First-principles data

| Crystal | Space group | Theory | Cell volume per atom [Å3/atom] |
|---|---|---|---|
| Al3AsGaSb3 | P3m1 | PBEsol | 27.5 |